Simulation summary

## AIS (AgInS2) (R3m), (11-20) surface plane
DFT (r2SCAN) results
γ_surf: 0.31 J/m2

## Rh2NiAl(110) surface (Fm-3m), 4.2 Å thick
hybrid DFT (HSE06) results
remark: doubtful: it includes the strain energy of another functional's geometry
γ_surf: 2.04 J/m2